With r2SCAN meta-GGA, we obtain for hydrogen at an interstitial site (H_{i}) in KAuIn3Pb [Cmcm] a single-atom hydrogen binding energy in the host of -0.44 eV, an effective volume of one added hydrogen atom of 8.3 Å3 and a Δμ_tot of the cell upon incorporation of a single H atom of 0.00 Bohr magnetons.

Calculations on hydrogen at an interstitial site (H_{i}) in Gd4Te7 [P-4m2] with r2SCAN meta-GGA yield a single-atom hydrogen binding energy in the host of -0.22 eV, an effective volume of one added hydrogen atom of 2.6 Å3 and a Δμ_tot of the cell upon incorporation of a single H atom of 0.06 Bohr magnetons.